{"compound": "Y3Ru2Si4", "space_group": "C2/m", "method": "r2SCAN", "shortest Ru–Si distance [Å]": 2.34, "shortest Y–Si distance [Å]": 2.90}